First-principles data

## CsRb3K2As2 (P3m1)
BEEF-vdW results
unit cell volume: 362.7 Å³
number of atoms in the cell: 8
volume per atom: 45.34 Å³

## PdWP2 (P63/mmc)
PET-OMat-S (machine-learned potential) results
unit-cell volume (8 atoms): 123.1 Å³
volume per atom: 15.39 Å³

## ordered K0.5Li0.5SnBr3 (#146)
DFT (PBEsol) results
unit cell volume (hexagonal axes): 972.3 Å³
number of atoms in the cell: 30

## BiNpBr6 (bismuth neptunium bromide) (#12)
r²SCAN+rVV10 results
cell volume (16 atoms): 561.9 Å³
volume per atom: 35.12 Å³

## ordered Mg0.75Zn0.25S0.75Te0.25 (#160)
DFT (PBEsol) results
conventional cell volume (hexagonal axes): 575.6 Å³
number of atoms in the cell: 24
volume per atom: 23.98 Å³

## In3CrO6 (indium chromium oxide) (#206)
r²SCAN+U+rVV10 results
cell volume: 975.2 Å³
number of formula units Z: 8

## NbIrSi (F-43m)
HSE06 hybrid DFT results
volume of the unit cell: 204.9 Å³
number of formula units Z: 4

## YCo2Ge (yttrium cobalt germanide) (#63)
SevenNet-0 (machine-learned potential) results
cell volume V (16 atoms): 259.5 Å³